formula  symmetry  functional  result
tetragonal Ti4MoIr3  I4/mmm  r2SCAN  energy above hull 0.0 meV/atom; cohesive energy 6.58 eV/atom; states at Fermi level 0.51 per eV per atom; unenhanced Sommerfeld coefficient 9.60 mJ/(mol K²); density 12.01 g/cm³; formation energy with spin-orbit coupling -0.861 eV/atom
monoclinic Ca2InBiSb  P21/m  r2SCAN+rVV10  energy above hull 32 meV/atom; cohesive energy 3.32 eV/atom; states at Fermi level 0.18 per eV per atom; unenhanced Sommerfeld coefficient 2.05 mJ/(mol K²); density 5.70 g/cm³; formation energy with spin-orbit coupling -0.833 eV/atom
PtF5  P21/c  r2SCAN+rVV10  energy above hull 5 meV/atom; cohesive energy 3.09 eV/atom; states at Fermi level 0.45 per eV per atom; unenhanced Sommerfeld coefficient 6.42 mJ/(mol K²); density 6.41 g/cm³; formation energy with spin-orbit coupling -1.371 eV/atom
quadruple perovskite CaCu3Fe4O12  Im-3  r2SCAN+U  energy above hull 44 meV/atom; states at Fermi level 0.20 per eV per atom; unenhanced Sommerfeld coefficient 9.6 mJ/(mol K²); density 5.42 g/cm³
tetragonal SrRhAl6  P4/mmm  r2SCAN  energy above hull 55 meV/atom; cohesive energy 4.06 eV/atom; states at Fermi level 0.32 per eV per atom; unenhanced Sommerfeld coefficient 6.08 mJ/(mol K²); density 3.71 g/cm³
Y3Mg3Rh2Al  P-62m  r2SCAN  energy above hull 93 meV/atom; cohesive energy 4.03 eV/atom; states at Fermi level 0.60 per eV per atom; unenhanced Sommerfeld coefficient 12.69 mJ/(mol K²); density 4.90 g/cm³
trigonal EuNiSbH  P3m1  r2SCAN  energy above hull 0.0 meV/atom; cohesive energy 3.64 eV/atom; states at Fermi level 0.72 per eV per atom; unenhanced Sommerfeld coefficient 6.80 mJ/(mol K²); density 7.71 g/cm³; formation energy with spin-orbit coupling -0.715 eV/atom
tetragonal Ca8La  I4/mmm  r2SCAN  energy above hull 28 meV/atom; cohesive energy 2.26 eV/atom; states at Fermi level 0.88 per eV per atom; unenhanced Sommerfeld coefficient 18.63 mJ/(mol K²); density 1.98 g/cm³
hexagonal SnCN2  P63/mmc  r2SCAN  energy above hull 277 meV/atom; cohesive energy 4.84 eV/atom; states at Fermi level 0.02 per eV per atom; unenhanced Sommerfeld coefficient 0.24 mJ/(mol K²); density 4.01 g/cm³; formation energy with spin-orbit coupling 0.277 eV/atom
monoclinic NiSnSe4  C2/m  r2SCAN+rVV10  energy above hull 62 meV/atom; cohesive energy 3.53 eV/atom; states at Fermi level 0.10 per eV per atom; unenhanced Sommerfeld coefficient 1.44 mJ/(mol K²); density 6.20 g/cm³; formation energy with spin-orbit coupling -0.331 eV/atom
tetragonal La5Ag4In  P4/mmm  r2SCAN  energy above hull 14 meV/atom; cohesive energy 3.69 eV/atom; states at Fermi level 0.73 per eV per atom; unenhanced Sommerfeld coefficient 17.2 mJ/(mol K²); density 7.25 g/cm³
Li2CrUSe4  P2/m  r2SCAN  energy above hull 45 meV/atom; cohesive energy 4.09 eV/atom; states at Fermi level 0.25 per eV per atom; unenhanced Sommerfeld coefficient 4.80 mJ/(mol K²); density 5.97 g/cm³; formation energy with spin-orbit coupling -1.309 eV/atom
monoclinic Nb2Co3Pt2  C2/m  r2SCAN  energy above hull 88 meV/atom; cohesive energy 5.80 eV/atom; states at Fermi level 0.65 per eV per atom; unenhanced Sommerfeld coefficient 10.64 mJ/(mol K²); density 12.83 g/cm³; formation energy with spin-orbit coupling -0.315 eV/atom
hexagonal MgIn2P2  P63/mmc  r2SCAN  energy above hull 58 meV/atom; cohesive energy 3.07 eV/atom; states at Fermi level 0.05 per eV per atom; unenhanced Sommerfeld coefficient 0.55 mJ/(mol K²); density 4.60 g/cm³
orthorhombic Fe2Pd2Pt  Immm  r2SCAN  energy above hull 13 meV/atom; cohesive energy 4.86 eV/atom; states at Fermi level 0.62 per eV per atom; unenhanced Sommerfeld coefficient 7.35 mJ/(mol K²); density 12.25 g/cm³; formation energy with spin-orbit coupling -0.213 eV/atom
tetragonal LaYAg  I4mm  r2SCAN  energy above hull 40 meV/atom; cohesive energy 3.82 eV/atom; states at Fermi level 0.83 per eV per atom; unenhanced Sommerfeld coefficient 5.88 mJ/(mol K²); density 6.35 g/cm³
tetragonal CaAg2GeSi  I4mm  r2SCAN  energy above hull 12 meV/atom; cohesive energy 3.58 eV/atom; states at Fermi level 0.26 per eV per atom; unenhanced Sommerfeld coefficient 3.05 mJ/(mol K²); density 6.01 g/cm³
monoclinic Ag3GaBr2F6  C2/m  r2SCAN  energy above hull 54 meV/atom; cohesive energy 3.15 eV/atom; states at Fermi level 0.33 per eV per atom; unenhanced Sommerfeld coefficient 9.5 mJ/(mol K²); density 5.63 g/cm³
orthorhombic InTa2Te4  Imm2  r2SCAN+rVV10  energy above hull 94 meV/atom; cohesive energy 4.52 eV/atom; states at Fermi level 0.49 per eV per atom; unenhanced Sommerfeld coefficient 8.05 mJ/(mol K²); density 7.96 g/cm³; formation energy with spin-orbit coupling -0.323 eV/atom
ZrNbSn  I4/mmm  r2SCAN  energy above hull 0.0 meV/atom; cohesive energy 5.59 eV/atom; states at Fermi level 0.50 per eV per atom; unenhanced Sommerfeld coefficient 3.54 mJ/(mol K²); density 7.89 g/cm³; formation energy with spin-orbit coupling -0.469 eV/atom
La3Rh8Sn  R3m  r2SCAN  energy above hull 71 meV/atom; cohesive energy 5.46 eV/atom; states at Fermi level 0.71 per eV per atom; unenhanced Sommerfeld coefficient 20.2 mJ/(mol K²); density 10.26 g/cm³; formation energy with spin-orbit coupling -0.577 eV/atom
cubic Ca2Rh6B  Fm-3m  r2SCAN  energy above hull 87 meV/atom; cohesive energy 5.14 eV/atom; states at Fermi level 0.64 per eV per atom; unenhanced Sommerfeld coefficient 13.59 mJ/(mol K²); density 8.73 g/cm³
cubic Mn2Al3Si  Fd-3m  r2SCAN  energy above hull 57 meV/atom; cohesive energy 3.89 eV/atom; states at Fermi level 0.30 per eV per atom; unenhanced Sommerfeld coefficient 4.26 mJ/(mol K²); density 4.39 g/cm³
CaLaPtGa  Amm2  r2SCAN  energy above hull 70 meV/atom; cohesive energy 4.50 eV/atom; states at Fermi level 0.73 per eV per atom; unenhanced Sommerfeld coefficient 6.84 mJ/(mol K²); density 7.20 g/cm³; formation energy with spin-orbit coupling -0.853 eV/atom